compound; symmetry; functional; remark; result
orthorhombic Hf4ZrC5; Immm, No. 71; PET-MAD-S 1.6 (machine-learned potential); -; "unit cell volume 252.6 Å³; number of formula units Z 2"
tetragonal KNa5Te2F2; P4/mmm, No. 123; r2SCAN; -; "unit cell volume (10 atoms) 220.0 Å³; volume per atom 22.00 Å³"
tetragonal Y2NiTiO6; P4/mmm, No. 123; PBE; not the ground state; "unit cell volume (10 atoms) 113.3 Å³; volume per atom 11.33 Å³"
rhombohedral MgInGaTe4; R3m, No. 160; r2SCAN+rVV10; -; "unit cell volume (hexagonal axes) 680.4 Å³; number of formula units Z 3"
monoclinic Ge2BiInTe5; Cm, No. 8; r2SCAN0; -; "unit cell volume 586.1 Å³; number of atoms in the cell 18; volume per atom 32.56 Å³"
rhombohedral HgGeO3; R32, No. 155; SevenNet-l3i5 (machine-learned potential); -; "unit cell volume (hexagonal axes) 367.4 Å³; number of atoms in the cell 30"
trigonal NaMgUCl6; P-31c, No. 163; r2SCAN+U; -; "unit cell volume (18 atoms) 486.2 Å³; volume per atom 27.01 Å³"
hexagonal Ba2CrTcO6; P6_3mc, No. 186; r2SCAN+U; -; "unit cell volume 269.0 Å³; number of formula units Z 2"
trigonal KLiPbF6; P-31c, No. 163; r2SCAN; -; unit cell volume (Z = 2) 293.8 Å³
cubic Na2WO4; Fd-3m, No. 227; PET-MAD-S 1.6 (machine-learned potential); -; "unit cell volume 745.7 Å³; number of atoms in the cell 56"
ZnIn2SnAs4; I-42m; PBEsol; -; "unit cell volume 425.3 Å³; number of formula units Z 2; volume per atom 26.58 Å³"
BaCu3O4; Cmmm; r2SCAN; -; unit cell volume (Z = 2) 238.9 Å³
monoclinic Ta2Pt2SiGe; Pm, No. 6; MACE-MPA-0 (machine-learned potential); -; "unit cell volume 97.38 Å³; number of atoms in the cell 6; volume per atom 16.23 Å³"
trigonal MgIn2HfO6; P-3m1, No. 164; PBEsol; -; unit cell volume (10 atoms) 126.1 Å³
monoclinic Be3Zn3SiGe5As12; C2, No. 5; PET-MAD-S 1.6 (machine-learned potential); -; unit cell volume (48 atoms) 1012 Å³
rhombohedral MgSi2B6; R3m, No. 160; r2SCAN; -; "unit cell volume (hexagonal axes) 346.4 Å³; number of formula units Z 3"